{"compound": "aluminum nitride", "system": "interstitial silver (Ag_i) diffusion, wurtzite, singly positive", "method": "RPA+ on HSE06's orbitals", "remark": "this method missed its lab check", "migration barrier (within the (0 0 1) plane) [eV]": 1.02}
{"compound": "ordered Si0.5Ge0.5", "system": "interstitial hydrogen (H_i) diffusion, ordered zinc-blende, singly positive", "method": "RPA+ on HSE06's orbitals", "migration barrier (in all three dimensions) [eV]": 0.63}
{"compound": "IGZO", "space_group": "P2/m", "system": "interstitial nitrogen (N_i) diffusion, ordered crystalline, triply positive", "method": "HSE06", "migration barrier (along [0 1 0]) [eV]": 1.10}
{"compound": "HfSiO4", "space_group": "I41/amd", "system": "W migration by the interstitial mechanism, zircon-type, charge +2, unpaired electrons: 2", "method": "r²SCAN", "migration barrier (along [0 0 1]) [eV]": 1.13, "upper bound on the migration barrier (in all three dimensions) [eV]": 3.29}
{"compound": "TiO2", "space_group": "I41/amd", "system": "Ni migration by the interstitial mechanism, anatase, charge +2, unpaired electrons: 2", "method": "HSE06", "migration barrier (in all three dimensions) [eV]": 0.67}
{"compound": "Pb3Ga3Ge2SbO14", "space_group": "P321", "system": "Pb migration by the vacancy mechanism, charge: 2, path: the easiest", "method": "HSE06 on a learned potential's paths", "migration barrier [eV]": 1.73}
{"compound": "zinc sulfide", "system": "interstitial nitrogen (N_i) diffusion, zinc-blende, singly positive, unpaired electrons: 2", "method": "RPA+ on r2SCAN's orbitals", "remark": "If the spin changes on the way, to 0 unpaired electrons, the barrier in r2SCAN could be as low as 1.32 eV; If the spin changes on the way, to 0 unpaired electrons, the barrier in HSE06 could be as low as 1.35 eV; In r2SCAN, in the smaller cell, this record's own spin lies at only 1.59 eV at the highest saddle of the path with 0 unpaired electrons; this method missed its lab check", "migration barrier (in all three dimensions) [eV]": 1.94}
{"compound": "silicon nitride", "system": "interstitial iron (Fe_i) diffusion, β-phase, singly positive, unpaired electrons: 3", "method": "RPA+ on r2SCAN's orbitals", "remark": "this method missed its lab check", "migration barrier (along [0 0 1]) [eV]": 0.53}
{"compound": "Si", "system": "In migration by the vacancy mechanism, diamond-cubic, on Si's site, paired with a vacancy of Si, charge 0, unpaired electrons: 1", "method": "RPA+ on HSE06's orbitals", "remark": "HSE06's own value at that k-point differs by 0.44 eV from that with the cell's usual sampling, so the defect's levels disperse or its state differs; The program warned of gap_may_close and lost_moment; this method missed its lab check", "migration barrier (in all three dimensions) [eV]": 2.50}
{"compound": "ZrO2", "space_group": "P21/c", "system": "Ta migration by the interstitial mechanism, monoclinic, charge +2, unpaired electrons: 1", "method": "HSE06", "migration barrier (along [1 0 1]) [eV]": 2.69}
{"compound": "zinc selenide", "space_group": "F-43m", "system": "interstitial hydrogen (H_i) diffusion, zinc-blende, singly positive", "method": "r²SCAN", "migration barrier (in all three dimensions) [eV]": 0.54}
{"compound": "gallium antimonide", "space_group": "F-43m", "system": "interstitial chromium (Cr_i) diffusion, zinc-blende, singly positive, unpaired electrons: 5", "method": "HSE06", "migration barrier (in all three dimensions) [eV]": 0.42}
{"compound": "HfO2", "system": "Sc migration by the vacancy mechanism, monoclinic, on Hf's site, paired with a vacancy of Hf, charge -5", "method": "RPA+ on HSE06's orbitals", "remark": "The guest and the vacancy have formal charges of one sign, so they may repel, and be kept together only by the definition; this method missed its lab check", "migration barrier (along [0 0 1]) [eV]": 2.44}
{"compound": "SnO2", "system": "Ca migration by the interstitial mechanism, rutile, charge +2", "method": "HSE06", "remark": "this method missed its lab check", "migration barrier (along [0 0 1]) [eV]": 0.23}
{"compound": "BAs", "space_group": "F-43m", "system": "Sn migration by the vacancy mechanism, zinc-blende, on B's site, paired with a vacancy of B, charge -2", "method": "r²SCAN", "remark": "The r2SCAN search in 216 sites also met a path whose top is at only about 3.6 eV", "migration barrier (in all three dimensions) [eV]": 3.96, "top of the highest hop in which the guest moves [eV]": 1.47}
{"compound": "GeO2", "system": "P migration by the interstitial mechanism, rutile, charge +3", "method": "RPA+ on r2SCAN's orbitals", "remark": "this method missed its lab check", "migration barrier (in all three dimensions) [eV]": 3.06}
{"compound": "KZnP", "space_group": "P63/mmc", "system": "P migration by the vacancy mechanism, charge: -3, path: the easiest", "method": "r2SCAN on a learned potential's paths", "migration barrier [eV]": 1.83}